When ScAg3GaBi3 [Pmm2, no. 25] is calculated with r2SCAN+rVV10, the magnetic moment per formula unit is 0.00 μB.
When SiPCl [Pmn21, no. 31] is calculated with r2SCAN+D4, the magnetic moment per formula unit is 0.00 μB.